Simulation summary

formula, space group, case, method, remark, result
HgIn8, I4/mmm, -, r²SCAN, -, width of hyperbolic range 0.00 eV; mean interband ε2 from 800 to 2500 nm 32
alpha-AgGaO2, R-3m, -, r²SCAN, -, "electrons per atom (filled shells, Ag 4d) 9.7; band centre from the valence band top (filled shells, Ag 4d) -3.28 eV; electrons per atom (filled shells, Ga 4s) 0.5; band centre from the valence band top (filled shells, Ga 4s) -6.53 eV; electrons per atom (filled shells, Ga 4p) 0.7; band centre from the valence band top (filled shells, Ga 4p) -4.52 eV"
akimotoite (MgSiO3), -, "Sn_Si, 1/14 substitution", r²SCAN, -, substitution energy 4.33 eV
Mg5ZnO6, C2/m, electrons as charge carriers, r2SCAN + SOC, -, Seebeck coefficient at 600 K (doping 1e+18 per cm³) -450 μV/K; Seebeck coefficient at 600 K (doping 1e+19 per cm³) -257 μV/K; Seebeck coefficient at 600 K (doping 1e+20 per cm³) -95 μV/K
SnCdTeSe, P4/mmm, at 1 GPa, r²SCAN, -, theoretical band gap 0.00 eV
AgMg2InSe4, I-42m, "Mg on In's site, in the growth that favours it most", r2SCAN+rVV10 with HSE06 band edges, further charges may be stable, formation energy with Fermi level at valence band top (charge +1) 1.88 eV; formation energy with Fermi level at valence band top (charge -1) 1.64 eV
Au4ZnGa, Cmc21, -, r²SCAN, -, mean Bader charge (Au) -0.34 e; mean Bader charge (Zn) 0.66 e; mean Bader charge (Ga) 0.69 e
RhSbSe4, C2/m, at a temperature of 600 K, r2SCAN+rVV10, -, median free path (heat carriers) 37 nm; median speed (heat carriers) 2.6 km/s; median lifetime (heat carriers) 13 ps
Mn5W(PO4)6, P1, -, r2SCAN+U, -, formation energy -2.33 eV/atom
Y4SiPTe2, P2/m, "Sn_Si, 1/4 substitution", HSE06, -, density of states within about 0.4 eV of the Fermi level 0.244 states/eV per atom
Y(ClO4)3, P63/m, -, r²SCAN, -, distance to the next valence band 0.00 eV
EuAg2SnS4, I222, -, r²SCAN, -, "sizes of spin moments (with spin-orbit coupling, Eu) 6.87 μB"
Cs2SrPb2Se2S2, C2/m, -, PET-MAD-S 1.6+D3(BJ) (machine-learned potential), -, volume 34.3 Å³/atom
Ti2FeNiSb2, R3m, -, r²SCAN, -, refractive indices for light polarised (across c) 4.524; refractive indices for light polarised (along c) 4.490
IrAuSb4, P21/c, -, r²SCAN, -, interband ε2 (0.5 eV) 20; interband ε2 (0.75 eV) 25; interband ε2 (1 eV) 21; interband ε2 (1.25 eV) 28; interband ε2 (1.5 eV) 31; interband ε2 (2 eV) 34
RbZn2(HPO4)(PO4), P-1, "Li_Zn, 2i position, fractional coordinates 0.31, 0.39, 0.89", r2SCAN with HSE06 band edges, further charges may be stable, transition level above valence band (0/-1) 2.00 eV; transition level below conduction band (0/-1) 3.95 eV